compound	symmetry	system	theory	computed band gap [eV]	lab value
LaPO4	No. 14	on the r2SCAN structure	G₀W₀@r2SCAN	9.05	band gap = 8.7 eV